When GaAl3Sb4 (space group I-42m, #121) is calculated with PBE+D3, the harmonic average of the effective mass of holes over crystal directions is 0.134 mₑ.

In the lab, GaAs (F-43m) shows a hole mass of 0.5 m_e (298 K). When zinc-blende GaAs (space group F-43m) is calculated with WC, the harmonic average of the effective mass of holes over crystal directions is 0.057 mₑ.

When B2AsSb (space group R3m) (-1.5% uniaxial strain along [0001]) is calculated with DFT (LDA), the harmonic average of the effective mass of holes over crystal directions is 0.234 mₑ, the energy difference ΔE with respect to the unstrained lattice is 3.200 meV/atom and the uniaxial stress (+ tensile, − compressive) is -4.482 GPa.

When alpha-BeSO4 (+1.2% biaxial strain in the (001) plane) is calculated with DFT (LDA) (remark: doubtful), the harmonic average of the effective mass of holes over crystal directions is 3.921 mₑ.

When SiGe3O8 (space group Immm, #71) is calculated with DFT-PBEsol, the harmonic average of the effective mass of holes over crystal directions is 1.265 mₑ, the GH is 145.2 GPa, the polycrystalline Young's modulus (Hill) is 363.2 GPa, the maximum zone-centre phonon frequency ω_max of the modelled cell is 847.2 cm-1, the formation energy referenced to the P42/mnm phases of GeO2 and SiO2 is 16.87 meV/atom and the ν (Hill average) is 0.251.

When a two-dimensional (2D) nanosheet of SnGeBi4Te8 (+3.6% biaxial strain in its plane) is calculated with DFT-r2SCAN (remark: doubtful), the harmonic average of the effective mass of holes over crystal directions is 0.803 mₑ.

When Sc2Al3B3N8 (space group Pm, #6) (at 4 GPa) is calculated with mBJ, the harmonic average of the effective mass of holes over crystal directions is 1.435 mₑ.

We ran DFT-PBE on MgGeO3 (space group R32, #155) (-0.8% biaxial strain in the (11-20) plane) (remark: doubtful) and found that its harmonic average of the effective mass of holes over crystal directions is 2.442 mₑ.